crystal  symmetry  theory  result
LaTiO3  I4/mcm  PBE  cell volume V 247.8 Å³; number of atoms in the cell 20; volume per atom 12.39 Å³
YInSe2  Amm2  SevenNet-0 (machine-learned potential)  cell volume V (8 atoms) 202.0 Å³
PbZnSSe  Pmm2  WC  cell volume V (4 atoms) 101.1 Å³
SrInAlTe4  P4/nbm  PET-OMat-S (machine-learned potential)  cell volume V 508.7 Å³; number of formula units Z 2; volume per atom 36.34 Å³
ScW7  Im-3m  r²SCAN  cell volume V 258.7 Å³; number of formula units Z 2; volume per atom 16.17 Å³
In2GaSbP2  C2/m  PBEsol  cell volume V 254.1 Å³; number of atoms in the cell 12
ScZn2Al3  P6/mmm  r²SCAN  cell volume V (6 atoms) 102.5 Å³
TlBi  P4/mmm  r²SCAN+rVV10  cell volume V (Z = 1) 61.52 Å³
WRh  Pmma  PET-MAD-S 1.6 (machine-learned potential)  cell volume V (4 atoms) 58.43 Å³
BaPd6TiS8  Pm-3  r²SCAN  cell volume V (Z = 1) 297.3 Å³
WNi2  Immm  r²SCAN+rVV10  cell volume V (Z = 2) 72.03 Å³; volume per atom 12.01 Å³
Be3N2  R-3m  r²SCAN  cell volume V (hexagonal axes, Z = 3) 118.3 Å³; volume per atom 7.890 Å³